DFT-HSE06 run on trigonal TiMnSe2 (P-3m1) finished: calculated least direct gap = 1.38 eV
AM05 run on hexagonal PdAg2Au (P-6m2) (remark: doubtful) finished: density of states within about 0.2 eV of the Fermi level = 0.343 states/eV per atom, mean Fermi velocity = 9.407 10⁵ m/s
r2SCAN+rVV10 run on hexagonal Be3ThLa2Si3 (P63/mmc) finished: density = 5.76 g/cm³, energy above competing phases = 2 meV/atom, cohesive energy = 5.19 eV/atom, states at Fermi level = 0.48 per eV per atom
DFT-r2SCAN run on tetragonal Mn2LiAsN (P4/mmm) finished: density = 5.37 g/cm³, cohesive energy = 3.75 eV/atom, states at Fermi level = 0.26 per eV per atom
DFT-PBEsol run on Rh finished: bulk modulus = 297 GPa [observed: bulk modulus = 275 GPa (fcc)]
DFT-r2SCAN run on tetragonal CuHf2Sb3 (P-4m2) finished: density = 10.02 g/cm³, energy above competing phases = 53 meV/atom, cohesive energy = 4.44 eV/atom, states at Fermi level = 0.49 per eV per atom
band alignment in G0W0 (on r2SCAN's bands) run on tetragonal AsOCl (001) surface (P4/nmm) finished: surface ionisation energy by G0W0 = 8.70 eV, surface electron affinity by G0W0 = 5.85 eV
DFT-r2SCAN run on MgO (Fm-3m) finished: electronic permittivity by r2SCAN = 3.00 [observed: electronic permittivity = 2.95 (NaCl type, infrared reflectivity oscillator fit)]
DFT-r2SCAN run on monoclinic Nb4ErC5 (C2/m) (remark: 4f moments left out) finished: magnetic moment = 0.00 μB/atom
DFT-r2SCAN run on orthorhombic FrAtBr (Cmmm) finished: magnetic moment = 0.00 μB/atom
PBEsol with the coupling to phonons run on cubic TcTi (Pm-3m) finished: Sommerfeld coefficient γ = 5.20 mJ/(mol K²)
DFT-PBE run on orthorhombic WTa2B5 (Amm2) finished: density = 12.65 g/cm³, energy above competing phases = 10 meV/atom, cohesive energy = 7.57 eV/atom, states at Fermi level = 0.19 per eV per atom